First-principles data

crystal; symmetry; system; method; remark; result
tetragonal silver tantalate; -; n-type conduction; HSE06 with spin–orbit coupling; -; "Seebeck coefficient α for a doping density of 1e+18/cm³ at 600 K -660 μV K⁻¹; Seebeck coefficient α for a doping density of 1e+19/cm³ at 600 K -462 μV K⁻¹; Seebeck coefficient α for a doping density of 1e+20/cm³ at 600 K -268 μV K⁻¹; Seebeck coefficient α for a doping density of 1e+21/cm³ at 600 K -101 μV K⁻¹"
CsCuZrSe3; Cmcm; electrons; HSE06 with spin–orbit coupling; -; "Seebeck coefficient α for a doping density of 1e+18/cm³ at 600 K -672 μV K⁻¹; Seebeck coefficient α for a doping density of 1e+19/cm³ at 600 K -474 μV K⁻¹; Seebeck coefficient α for a doping density of 1e+20/cm³ at 600 K -277 μV K⁻¹; Seebeck coefficient α for a doping density of 1e+21/cm³ at 600 K -83 μV K⁻¹"
Al2WO6; P42/mnm; n-type conduction; r2SCAN with spin–orbit coupling; -; "Seebeck coefficient α for a doping density of 1e+18/cm³ at 600 K -610 μV K⁻¹; Seebeck coefficient α for a doping density of 1e+19/cm³ at 600 K -412 μV K⁻¹; Seebeck coefficient α for a doping density of 1e+20/cm³ at 600 K -222 μV K⁻¹; Seebeck coefficient α for a doping density of 1e+21/cm³ at 600 K -77 μV K⁻¹"
Sr2MgAsP; Cmc21; hole-type charge carriers; r2SCAN with spin–orbit coupling; -; "Seebeck coefficient α for a doping density of 1e+18/cm³ at 600 K 586 μV K⁻¹; Seebeck coefficient α for a doping density of 1e+19/cm³ at 600 K 389 μV K⁻¹; Seebeck coefficient α for a doping density of 1e+20/cm³ at 600 K 207 μV K⁻¹; Seebeck coefficient α for a doping density of 1e+21/cm³ at 600 K 84 μV K⁻¹"
tetragonal thallium indium ditelluride; -; hole-type charge carriers; r2SCAN with spin–orbit coupling; The undoped crystal's own electrons and holes change the coefficient by 10 μV/K or more up to 10¹⁸ per cm³ at 600 K and up to 10¹⁹ at 900 K, and the second set's often at heavier doping and lower temperature too. Those values hang on the gap, and on giving electrons and holes the same relaxation time. r2SCAN usually makes a gap too narrow. HSE06 gives these bands a gap of 0.84 eV; "Seebeck coefficient α for a doping density of 1e+18/cm³ at 600 K 485 μV K⁻¹; Seebeck coefficient α for a doping density of 1e+19/cm³ at 600 K 302 μV K⁻¹; Seebeck coefficient α for a doping density of 1e+20/cm³ at 600 K 130 μV K⁻¹; Seebeck coefficient α for a doping density of 1e+21/cm³ at 600 K 61 μV K⁻¹"
CsK2PdF5; P4/mbm; n-type conduction; r2SCAN with spin–orbit coupling; The electrons are so heavy that they may hop rather than move in bands, which the calculation assumes; "Seebeck coefficient α for a doping density of 1e+18/cm³ at 600 K -810 μV K⁻¹; Seebeck coefficient α for a doping density of 1e+19/cm³ at 600 K -611 μV K⁻¹; Seebeck coefficient α for a doping density of 1e+20/cm³ at 600 K -412 μV K⁻¹; Seebeck coefficient α for a doping density of 1e+21/cm³ at 600 K -207 μV K⁻¹"
lead zirconate; Cm; n-type conduction; r2SCAN with spin–orbit coupling; -; "Seebeck coefficient α for a doping density of 1e+18/cm³ at 600 K -477 μV K⁻¹; Seebeck coefficient α for a doping density of 1e+19/cm³ at 600 K -282 μV K⁻¹; Seebeck coefficient α for a doping density of 1e+20/cm³ at 600 K -113 μV K⁻¹"
Nd2Pt2O7; Fd-3m; n-type conduction; r2SCAN with spin–orbit coupling; The undoped crystal's own electrons and holes change the coefficient by 10 μV/K or more up to 10¹⁸ per cm³ at 900 K, and the second set's often at heavier doping and lower temperature too. Those values hang on the gap, and on giving electrons and holes the same relaxation time. r2SCAN usually makes a gap too narrow. In the DFT code and without spin-orbit coupling, HSE06 gives these bands a gap of 2.67 eV; "Seebeck coefficient α for a doping density of 1e+18/cm³ at 600 K -638 μV K⁻¹; Seebeck coefficient α for a doping density of 1e+19/cm³ at 600 K -441 μV K⁻¹; Seebeck coefficient α for a doping density of 1e+20/cm³ at 600 K -247 μV K⁻¹; Seebeck coefficient α for a doping density of 1e+21/cm³ at 600 K -87 μV K⁻¹"
CdBeS2; P-4m2; n-type conduction; r2SCAN with spin–orbit coupling; -; "Seebeck coefficient α for a doping density of 1e+18/cm³ at 600 K -410 μV K⁻¹; Seebeck coefficient α for a doping density of 1e+19/cm³ at 600 K -219 μV K⁻¹; Seebeck coefficient α for a doping density of 1e+20/cm³ at 600 K -75 μV K⁻¹"
Sn3SeS3; P21/m; n-type conduction; HSE06 with spin–orbit coupling; -; "Seebeck coefficient α for a doping density of 1e+18/cm³ at 600 K 4 μV K⁻¹; Seebeck coefficient α for a doping density of 1e+19/cm³ at 600 K -193 μV K⁻¹; Seebeck coefficient α for a doping density of 1e+20/cm³ at 600 K -190 μV K⁻¹; Seebeck coefficient α for a doping density of 1e+21/cm³ at 600 K -94 μV K⁻¹"
SrAgAsO4; Cmcm; hole-type charge carriers; r2SCAN with spin–orbit coupling; -; "Seebeck coefficient α for a doping density of 1e+18/cm³ at 600 K 763 μV K⁻¹; Seebeck coefficient α for a doping density of 1e+19/cm³ at 600 K 564 μV K⁻¹; Seebeck coefficient α for a doping density of 1e+20/cm³ at 600 K 367 μV K⁻¹; Seebeck coefficient α for a doping density of 1e+21/cm³ at 600 K 178 μV K⁻¹"
pseudobrookite-type aluminum titanate; -; n-type conduction; r2SCAN with spin–orbit coupling; -; "Seebeck coefficient α for a doping density of 1e+18/cm³ at 600 K -735 μV K⁻¹; Seebeck coefficient α for a doping density of 1e+19/cm³ at 600 K -537 μV K⁻¹; Seebeck coefficient α for a doping density of 1e+20/cm³ at 600 K -342 μV K⁻¹; Seebeck coefficient α for a doping density of 1e+21/cm³ at 600 K -172 μV K⁻¹"
SbAsS3; Pnma; n-type conduction; HSE06 with spin–orbit coupling; -; "Seebeck coefficient α for a doping density of 1e+18/cm³ at 600 K -611 μV K⁻¹; Seebeck coefficient α for a doping density of 1e+19/cm³ at 600 K -415 μV K⁻¹; Seebeck coefficient α for a doping density of 1e+20/cm³ at 600 K -234 μV K⁻¹; Seebeck coefficient α for a doping density of 1e+21/cm³ at 600 K -94 μV K⁻¹"
lithium tetrachloroaluminate; P21/c; n-type conduction; HSE06 with spin–orbit coupling; -; "Seebeck coefficient α for a doping density of 1e+18/cm³ at 600 K -488 μV K⁻¹; Seebeck coefficient α for a doping density of 1e+19/cm³ at 600 K -293 μV K⁻¹; Seebeck coefficient α for a doping density of 1e+20/cm³ at 600 K -121 μV K⁻¹"
stannous sulfate; P-1; hole-type charge carriers; r2SCAN with spin–orbit coupling; -; "Seebeck coefficient α for a doping density of 1e+18/cm³ at 600 K 609 μV K⁻¹; Seebeck coefficient α for a doping density of 1e+19/cm³ at 600 K 412 μV K⁻¹; Seebeck coefficient α for a doping density of 1e+20/cm³ at 600 K 220 μV K⁻¹; Seebeck coefficient α for a doping density of 1e+21/cm³ at 600 K 72 μV K⁻¹"
NaSb; P21/c; n-type conduction; HSE06 with spin–orbit coupling; -; "Seebeck coefficient α for a doping density of 1e+18/cm³ at 600 K -532 μV K⁻¹; Seebeck coefficient α for a doping density of 1e+19/cm³ at 600 K -337 μV K⁻¹; Seebeck coefficient α for a doping density of 1e+20/cm³ at 600 K -169 μV K⁻¹; Seebeck coefficient α for a doping density of 1e+21/cm³ at 600 K -71 μV K⁻¹"
AgCd2AlO4; I-42m; hole-type charge carriers; HSE06 with spin–orbit coupling; -; "Seebeck coefficient α for a doping density of 1e+18/cm³ at 600 K 793 μV K⁻¹; Seebeck coefficient α for a doping density of 1e+19/cm³ at 600 K 595 μV K⁻¹; Seebeck coefficient α for a doping density of 1e+20/cm³ at 600 K 397 μV K⁻¹; Seebeck coefficient α for a doping density of 1e+21/cm³ at 600 K 200 μV K⁻¹"
Mg(H2PO4)2·2H2O; P21/c; n-type conduction; r2SCAN with spin–orbit coupling; -; "Seebeck coefficient α for a doping density of 1e+18/cm³ at 600 K -494 μV K⁻¹; Seebeck coefficient α for a doping density of 1e+19/cm³ at 600 K -298 μV K⁻¹; Seebeck coefficient α for a doping density of 1e+20/cm³ at 600 K -124 μV K⁻¹"
HgCd4Se5; R3m; electrons; r2SCAN with spin–orbit coupling; The undoped crystal's own electrons and holes change the coefficient by 10 μV/K or more up to 10¹⁸ per cm³ at 900 K, and the second set's often at heavier doping and lower temperature too. Those values hang on the gap, and on giving electrons and holes the same relaxation time. r2SCAN usually makes a gap too narrow. HSE06 gives these bands a gap of 0.86 eV; "Seebeck coefficient α for a doping density of 1e+18/cm³ at 600 K -243 μV K⁻¹; Seebeck coefficient α for a doping density of 1e+19/cm³ at 600 K -100 μV K⁻¹"
K3BP2; C2/c; hole-type charge carriers; r2SCAN with spin–orbit coupling; -; "Seebeck coefficient α for a doping density of 1e+18/cm³ at 600 K 708 μV K⁻¹; Seebeck coefficient α for a doping density of 1e+19/cm³ at 600 K 510 μV K⁻¹; Seebeck coefficient α for a doping density of 1e+20/cm³ at 600 K 316 μV K⁻¹; Seebeck coefficient α for a doping density of 1e+21/cm³ at 600 K 140 μV K⁻¹"
Ba2Ca2P2S; I4/mmm; hole-type charge carriers; HSE06 with spin–orbit coupling; -; "Seebeck coefficient α for a doping density of 1e+18/cm³ at 600 K 640 μV K⁻¹; Seebeck coefficient α for a doping density of 1e+19/cm³ at 600 K 442 μV K⁻¹; Seebeck coefficient α for a doping density of 1e+20/cm³ at 600 K 247 μV K⁻¹; Seebeck coefficient α for a doping density of 1e+21/cm³ at 600 K 86 μV K⁻¹"
Sr4Zr3O10; I4/mmm; electrons; r2SCAN with spin–orbit coupling; -; "Seebeck coefficient α for a doping density of 1e+18/cm³ at 600 K -561 μV K⁻¹; Seebeck coefficient α for a doping density of 1e+19/cm³ at 600 K -363 μV K⁻¹; Seebeck coefficient α for a doping density of 1e+20/cm³ at 600 K -173 μV K⁻¹; Seebeck coefficient α for a doping density of 1e+21/cm³ at 600 K -62 μV K⁻¹"
Ba4AsPO; Cmcm; n-type conduction; r2SCAN with spin–orbit coupling; The undoped crystal's own electrons and holes change the coefficient by 10 μV/K or more up to 10¹⁸ per cm³ at 900 K, and the second set's often at heavier doping and lower temperature too. Those values hang on the gap, and on giving electrons and holes the same relaxation time. r2SCAN usually makes a gap too narrow. HSE06 gives these bands a gap of 1.19 eV; "Seebeck coefficient α for a doping density of 1e+18/cm³ at 600 K -447 μV K⁻¹; Seebeck coefficient α for a doping density of 1e+19/cm³ at 600 K -254 μV K⁻¹; Seebeck coefficient α for a doping density of 1e+20/cm³ at 600 K -97 μV K⁻¹"
Ba2ZnO3; C2/c; hole-type charge carriers; HSE06 with spin–orbit coupling; The holes are so heavy that they may hop rather than move in bands, which the calculation assumes; "Seebeck coefficient α for a doping density of 1e+18/cm³ at 600 K 833 μV K⁻¹; Seebeck coefficient α for a doping density of 1e+19/cm³ at 600 K 634 μV K⁻¹; Seebeck coefficient α for a doping density of 1e+20/cm³ at 600 K 436 μV K⁻¹; Seebeck coefficient α for a doping density of 1e+21/cm³ at 600 K 241 μV K⁻¹"
Zn3Se2S; Cc; n-type conduction; HSE06 with spin–orbit coupling; -; "Seebeck coefficient α for a doping density of 1e+18/cm³ at 600 K -347 μV K⁻¹; Seebeck coefficient α for a doping density of 1e+19/cm³ at 600 K -164 μV K⁻¹; Seebeck coefficient α for a doping density of 1e+20/cm³ at 600 K -50 μV K⁻¹"
SrRh2(P2O7)2; P-1; hole-type charge carriers; HSE06 with spin–orbit coupling; -; "Seebeck coefficient α for a doping density of 1e+18/cm³ at 600 K 738 μV K⁻¹; Seebeck coefficient α for a doping density of 1e+19/cm³ at 600 K 539 μV K⁻¹; Seebeck coefficient α for a doping density of 1e+20/cm³ at 600 K 341 μV K⁻¹; Seebeck coefficient α for a doping density of 1e+21/cm³ at 600 K 145 μV K⁻¹"
AlSnSe2; I4/mcm; hole-type charge carriers; r2SCAN with spin–orbit coupling; The undoped crystal's own electrons and holes change the coefficient by 10 μV/K or more up to 10²¹ per cm³ at 300 K, up to 10²¹ at 600 K and up to 10²¹ at 900 K, and the second set's often at heavier doping and lower temperature too. Those values, of which some even have their sign reversed, hang on the overlap, and on giving electrons and holes the same relaxation time. r2SCAN can close a real gap. HSE06 gives these bands no gap; "Seebeck coefficient α for a doping density of 1e+18/cm³ at 600 K -7 μV K⁻¹; Seebeck coefficient α for a doping density of 1e+19/cm³ at 600 K -7 μV K⁻¹; Seebeck coefficient α for a doping density of 1e+20/cm³ at 600 K -7 μV K⁻¹; Seebeck coefficient α for a doping density of 1e+21/cm³ at 600 K -7 μV K⁻¹"
copper(I) iodide; P-3m1; n-type conduction; r2SCAN with spin–orbit coupling; -; "Seebeck coefficient α for a doping density of 1e+18/cm³ at 600 K -411 μV K⁻¹; Seebeck coefficient α for a doping density of 1e+19/cm³ at 600 K -221 μV K⁻¹; Seebeck coefficient α for a doping density of 1e+20/cm³ at 600 K -82 μV K⁻¹"
CaTiO3; Imma; holes; HSE06 with spin–orbit coupling; -; "Seebeck coefficient α for a doping density of 1e+18/cm³ at 600 K 734 μV K⁻¹; Seebeck coefficient α for a doping density of 1e+19/cm³ at 600 K 536 μV K⁻¹; Seebeck coefficient α for a doping density of 1e+20/cm³ at 600 K 339 μV K⁻¹; Seebeck coefficient α for a doping density of 1e+21/cm³ at 600 K 163 μV K⁻¹"
phosphorus oxynitride; Cc; n-type conduction; HSE06 with spin–orbit coupling; -; "Seebeck coefficient α for a doping density of 1e+18/cm³ at 600 K -595 μV K⁻¹; Seebeck coefficient α for a doping density of 1e+19/cm³ at 600 K -398 μV K⁻¹; Seebeck coefficient α for a doping density of 1e+20/cm³ at 600 K -209 μV K⁻¹; Seebeck coefficient α for a doping density of 1e+21/cm³ at 600 K -76 μV K⁻¹"
aluminum arsenite; R-3; hole-type charge carriers; HSE06 with spin–orbit coupling; -; "Seebeck coefficient α for a doping density of 1e+18/cm³ at 600 K 591 μV K⁻¹; Seebeck coefficient α for a doping density of 1e+19/cm³ at 600 K 393 μV K⁻¹; Seebeck coefficient α for a doping density of 1e+20/cm³ at 600 K 206 μV K⁻¹; Seebeck coefficient α for a doping density of 1e+21/cm³ at 600 K 72 μV K⁻¹"
Sr2GeS4; P21/m; electrons; r2SCAN with spin–orbit coupling; -; "Seebeck coefficient α for a doping density of 1e+18/cm³ at 600 K -636 μV K⁻¹; Seebeck coefficient α for a doping density of 1e+19/cm³ at 600 K -439 μV K⁻¹; Seebeck coefficient α for a doping density of 1e+20/cm³ at 600 K -247 μV K⁻¹; Seebeck coefficient α for a doping density of 1e+21/cm³ at 600 K -93 μV K⁻¹"